Simulation summary

crystal	symmetry	theory	unit cell volume [Å³]	number of atoms in the cell
hexagonal Na3Sb	P63/mmc	DFT-LDA	219.0	8